{"formula": "La4RhCu", "sg": "P21/m", "xc": "r2SCAN", "bulk modulus B_0 [GPa]": 36}
{"formula": "intermetallic Nb2FeAl3", "sg": "P63/mmc, No. 194", "xc": "r2SCAN", "bulk modulus B_0 [GPa]": 158}
{"formula": "strontium magnesium phosphide (Sr2Mg2P3)", "sg": "C2/m, No. 12", "xc": "r2SCAN", "bulk modulus B_0 [GPa]": 55}
{"formula": "cesium silver aluminum fluoride (Cs2AgAlF6)", "sg": "R-3m, No. 166", "xc": "r2SCAN", "bulk modulus B_0 [GPa]": 44}